Calculated properties

trigonal CGa6Ta10 (P-31m, no. 162) by r2SCAN (remark: metallic, and in good metals electrons carry most of the heat) -> bulk over shear modulus 1.77, longitudinal sound speed 5.10 km/s, transverse sound speed 2.90 km/s, mean sound speed 3.22 km/s, Debye temperature 382 K, minimum lattice thermal conductivity 0.96 W/(m K)
Cs2LiAlCl6 (Fm-3m), +2.25% biaxial strain in the (111) plane by PBEsol -> energy relative to the unstrained cell 4.055 meV/atom, mean in-plane stress, positive in tension 1.102 GPa
orthorhombic F4H2Pb (Fddd, no. 70) by r²SCAN shifted to the HSE06 gap -> refractive index at 589 nm (along a) 1.61, refractive index at 589 nm (along b) 1.60, refractive index at 589 nm (along c) 1.57
monoclinic C8H13NO6 (P21, no. 4) by r²SCAN+rVV10 -> electron density of states mass 19 m_e, effective density of conduction states at 300 K 2.1e+21 per cm³, distance to the next conduction band 0.00 eV, hole mass 26 m_e, hole density of states mass 15 m_e, effective density of valence states at 300 K 1.4e+21 per cm³
monoclinic CaCdO3Zn (P21/m, no. 11) by r2SCAN (remark: without LO-TO splitting) -> highest zone-center phonon 514 cm-1
trigonal ReS4W (P-3m1, no. 164) by r²SCAN+D3(BJ) -> formation energy -0.68 eV/atom
triclinic AuO3Se (P-1, no. 2) by r²SCAN+rVV10 shifted to the HSE06 gap -> refractive index at 589 nm (at 30° from c) 2.22, refractive index at 589 nm (at 52° from b) 2.52, refractive index at 589 nm (at 32° from a) 2.69
tetragonal ScZn2Zr (P4/mmm, no. 123) by HSE06 -> bulk modulus 93 GPa
Sc5Se7 (C2/m) by r2SCAN -> mean Bader charge (Sc) 1.77 e, mean Bader charge (Se) -1.26 e
monoclinic Ac2N2Te (C2/c, no. 15) by r2SCAN -> electron effective mass 0.44 m_e
Bi3SbS3Te3 (Cm), neutral Cu interstitial, 30-atom cell by LDA (remark: doubtful) -> net spin moment of the cell 0.011 μB, largest spin moment on one atom 0.001 μB
monoclinic C18H14N2O2Se2 (P21/c, no. 14) by HLE17 -> electron effective mass 7.08 m_e
SnGe (R-3m), +2% biaxial strain in the (0001) plane by PET-OMat-S (machine-learned potential) -> energy relative to the unstrained cell 6.445 meV/atom, mean in-plane stress, positive in tension 1.625 GPa
tetragonal GeNi2Ru2Si (P4mm, no. 99) by r2SCAN -> lowest optical phonon at the zone centre (negative if imaginary) 138.2 cm⁻¹
orthorhombic MoNi6Sc (Pmm2, no. 25) by r2SCAN -> shear modulus 78.4 GPa, Young's modulus 208 GPa, Poisson ratio 0.33, density 8.56 g/cm³, hydrostatic bulk modulus 200 GPa, universal anisotropy index 0.19
trigonal AuBi3Cu5Sn3 (P3m1, no. 156), silver-on-copper substitution (AgCu) (site 1 of 5), 1 in 15 by r2SCAN -> lattice constant a 4.320 Å, lattice constant c 15.59 Å, mean distance from the doped site to its 8 nearest neighbours 2.830 Å, change in volume per atom 1.257 %
rhombohedral BaZr(BO3)2 (barium zirconium borate) (R-3, no. 148), nitrogen-on-oxygen substitution (NO), in the growth that favours it most by r²SCAN with HSE06 band edges -> formation energy with Fermi level at valence band top (charge +1) 1.42 eV, formation energy with Fermi level at valence band top (charge 0) 2.58 eV, formation energy with Fermi level at valence band top (charge -1) 5.04 eV
hexagonal WTe2 (tungsten ditelluride) (P-6m2, no. 187) by HSE06 -> theoretical layer band gap 1.48 eV
Ti2FeGa2 (I41/amd) by r²SCAN+SOC -> orbital moments (spins along c, Ti) -0.005 μB
orthorhombic NiPt (Pmmm, no. 47) by r2SCAN -> states at Fermi level with spin-orbit coupling 1.19 per eV per atom, cohesive energy with spin-orbit coupling 4.88 eV/atom
NiPdGaF6 (C2/c) by r²SCAN+U -> rms displacement along one axis at 298 K (Ni) 0.104 Å, rms displacement along one axis at 298 K (Pd) 0.112 Å, rms displacement along one axis at 298 K (Ga) 0.101 Å, rms displacement along one axis at 298 K (F) 0.126 Å
orthorhombic IrO4PbTl (Imma, no. 74) by r2SCAN -> absorption of a small sphere in water (400 to 700 nm) 13 μm²/μm³, absorption of a small sphere in water (700 to 1350 nm) 18 μm²/μm³
Sc2PO (R-3m) by r2SCAN -> interband ε2 (0.5 eV) 6.8, interband ε2 (0.75 eV) 17, interband ε2 (1 eV) 11, interband ε2 (1.25 eV) 5.1, interband ε2 (1.5 eV) 6.1, interband ε2 (2 eV) 7.6
triclinic AuS2Sb (P-1, no. 2) by r²SCAN+rVV10 -> electron effective mass 0.43 m_e